- ordered BaHf0.875Ti0.125O3 [Pm-3m, No. 221]: DFT-r2SCAN modulus of rigidity 110 GPa, Young's modulus of elasticity 272 GPa
- PdMnSi [P-62m, No. 189]: DFT-r2SCAN modulus of rigidity 68.1 GPa, Young's modulus of elasticity 176 GPa, Poisson's ratio 0.29, theoretical density 7.34 g/cm^3, K 142 GPa, universal anisotropy index A^U 0.21
- Zn2CuY3 [P4/mmm, No. 123]: DFT-r2SCAN modulus of rigidity 35.6 GPa, Young's modulus of elasticity 90.8 GPa, Poisson's ratio 0.28, theoretical density 5.80 g/cm^3, K 67.8 GPa, universal anisotropy index A^U 0.19
- cubic perovskite MgNaH3: DFT-r2SCAN modulus of rigidity 32 GPa, Young's modulus of elasticity 75 GPa
- GaCu2Mg3Ca2 [Cm, No. 8]: DFT-r2SCAN modulus of rigidity 22.3 GPa, Young's modulus of elasticity 56.7 GPa, Poisson's ratio 0.27, theoretical density 3.32 g/cm^3, K 40.1 GPa, universal anisotropy index A^U 1.4
- Cu2Pt2Y [I4/mmm, No. 139]: DFT-r2SCAN modulus of rigidity 34.1 GPa, Young's modulus of elasticity 94.6 GPa, Poisson's ratio 0.39, theoretical density 11.7 g/cm^3, K 138 GPa, universal anisotropy index A^U 0.30
- ZnCaTeS [P3m1, No. 156]: DFT-r2SCAN modulus of rigidity 10 GPa, Young's modulus of elasticity 28 GPa
- IrFe3Sr4O12 [P4/m, No. 83]: r2SCAN+U modulus of rigidity 83.0 GPa, Young's modulus of elasticity 212 GPa, Poisson's ratio 0.28, theoretical density 6.26 g/cm^3, K 161 GPa, universal anisotropy index A^U 0.04
- RhScO3 [P2_1/c, No. 14]: DFT-r2SCAN modulus of rigidity 79.0 GPa, Young's modulus of elasticity 211 GPa, Poisson's ratio 0.34, theoretical density 6.22 g/cm^3, K 211 GPa, universal anisotropy index A^U 0.41
- CrErO3 [Pnma, No. 62]: DFT-r2SCAN modulus of rigidity 109 GPa, Young's modulus of elasticity 279 GPa
- NiCoSi4 [R-3m, No. 166]: DFT-r2SCAN modulus of rigidity 88 GPa, Young's modulus of elasticity 228 GPa
- PtCo2W [I-4m2, No. 119]: DFT-r2SCAN modulus of rigidity 119 GPa, Young's modulus of elasticity 308 GPa, Poisson's ratio 0.30, theoretical density 15.8 g/cm^3, K 252 GPa, universal anisotropy index A^U 1.4